Calculated properties

Formula & Space group & Theory & Result \\
\hline
B2 LuIr & Pm-3m & PBEsol & cell volume 36.45 Å³; number of atoms in the cell 2 \\
monoclinic ScAlO$_3$ & C2/m, monoclinic & r2SCAN & unit cell volume (20 atoms) 224.2 Å³ \\
monoclinic Mo$_3$WS$_6$ & Pm, monoclinic & SOGGA11 & cell volume V 160.5 Å³; number of formula units Z 1 \\
orthorhombic RbInBr$_3$ & Imm2, orthorhombic & r2SCAN & cell volume V 829.3 Å³; number of atoms in the cell 20 \\
tetragonal AgCa$_2$LaSe$_4$ & I4/mmm, tetragonal & r2SCAN & volume of the conventional unit cell 425.8 Å³; number of atoms in the cell 16 \\
rhombohedral SrGeF$_6$ & R-3m, rhombohedral & HSE06 & unit-cell volume (hexagonal axes, 24 atoms) 305.5 Å³ \\
In2Al2SbAs3 & P3m1 & r2SCAN & volume of the unit cell 218.3 Å³; number of formula units Z 1 \\
MgLuNi4 & F-43m & mBEEF & cell volume (24 atoms) 323.1 Å³ \\